Computed values

[HISS+SOC] tantalum molybdenum nitride Ta3MoN4 (P-6m2, #187): cell volume (Z = 1) = 82.98 Å³
[GFN1-xTB (tight binding)] In4AlP4As (I-4m2, #119): cell volume V = 511.3 Å³, number of atoms in the cell = 20, volume per atom = 25.56 Å³
[PBEsol] sodium magnesium manganese selenide Na5Mg3Mn2Se10 (C2/m, #12): unit cell volume (Z = 2) = 854.4 Å³
[PET-MAD-S 1.6 (machine-learned potential)] hafnium zirconium niobium nitride HfZrNb2N4 (P-6m2, #187): unit-cell volume = 89.50 Å³, number of atoms in the cell = 8
[r2SCAN] potassium thallium plutonium fluoride KTl2PuF6 (C2/m, #12): unit cell volume = 410.4 Å³, number of atoms in the cell = 20, volume per atom = 20.52 Å³
[PBEsol] AuCNS (Pnnm, #58): unit cell volume = 303.9 Å³, number of atoms in the cell = 16
[PBE] NbAlB (Cmcm): volume of the unit cell = 153.2 Å³, number of formula units Z = 4
[r2SCAN] Ca2H3Br (P-3m1): cell volume V (6 atoms) = 90.00 Å³
[revPBE] zinc-blende magnesium oxide: volume of the unit cell (Z = 4) = 100.6 Å³
[PBEsol] Sn3S2Se (P4/mmm, #123): cell volume V = 294.2 Å³, number of formula units Z = 2
[PET-MAD-S 1.6 (machine-learned potential)] Ga5P3As2 (R3m, #160): unit-cell volume (hexagonal axes, 30 atoms) = 636.6 Å³
[rMS-RPBEl] manganese germanium nitride (P6_3/mmc, #194): unit-cell volume (8 atoms) = 86.76 Å³
[PET-MAD-S 1.6 (machine-learned potential)] Zr-Ru-Al compound ZrRuAl (Cmcm, #63): unit cell volume = 206.1 Å³, number of formula units Z = 4, volume per atom = 17.18 Å³
[r2SCAN] ReOsPt2Ag2 (P2/m): unit-cell volume = 185.3 Å³, number of formula units Z = 2
[HSE06] zirconium rhodium arsenide ZrRhAs (P4/nmm, #129): unit-cell volume (Z = 2) = 118.2 Å³
[PET-OMat-S (machine-learned potential)] cesium lead antimonide CsPbSb (R3m, #160): unit-cell volume (hexagonal axes, 9 atoms) = 406.9 Å³
[PBEsol] MgBe3Ge4P8 (C2, #5): conventional cell volume (32 atoms) = 588.9 Å³
[r2SCAN] strontium tantalum vanadium oxide SrTa2V2O11 (Cm, #8): unit cell volume (Z = 2) = 474.9 Å³, volume per atom = 14.84 Å³
[PBEsol] CaMgO2 (P4/nmm): unit cell volume (8 atoms) = 100.8 Å³
[PBE] Ti4V2Cu3 (I4/mmm): volume of the unit cell (18 atoms) = 261.5 Å³
[r2SCAN] hafnium titanium nitride Hf2TiN4 (P6_3/mmc, #194): unit-cell volume (14 atoms) = 165.8 Å³
[r2SCAN] calcium manganese silicide CaMn2Si2 (I4/mmm, #139): volume of the conventional unit cell (10 atoms) = 175.8 Å³
[r2SCAN] Tb-Au-Cd compound Tb2AuCd (P4/mmm, #123): unit-cell volume = 98.04 Å³, number of atoms in the cell = 4
[PET-MAD-S 1.6 (machine-learned potential)] La-Sc-Ga compound LaScGa2 (P4/mmm, #123): unit cell volume (Z = 1) = 89.63 Å³, volume per atom = 22.41 Å³
[PBEsol] Cs5AuO2Te (P4/mmm, #123): cell volume = 336.9 Å³, number of atoms in the cell = 9
[EAM (force field)] Ag-Pt-Cu-Al compound AgPt3Cu2Al2 (Fmmm, #69) (remark: doubtful: it relaxed to a cell whose proportions differ from the given one's by over 8%): conventional cell volume = 455.3 Å³, number of atoms in the cell = 32, volume per atom = 14.23 Å³
[SevenNet-0 (machine-learned potential)] barium silver fluoride BaAgF6 (R-3m, #166): cell volume (hexagonal axes) = 375.8 Å³, number of atoms in the cell = 24
[r2SCAN+rVV10] CuInZrTe3 (P21/m): unit-cell volume = 338.6 Å³, number of formula units Z = 2
[PBEsol] MnP-type nickel monosilicide: conventional cell volume = 94.46 Å³, number of atoms in the cell = 8
[PET-OMat-S (machine-learned potential)] InAl2NP2 (I-4m2, #119): unit cell volume = 218.3 Å³, number of formula units Z = 2
[r2SCAN+rVV10] barium tantalum sulfide Ba3TaS5 (P6_3/mcm, #193): unit cell volume (Z = 2) = 456.5 Å³
[r2SCAN] Gd16Cu15BO48 (C2/m, #12): cell volume = 1739 Å³, number of formula units Z = 2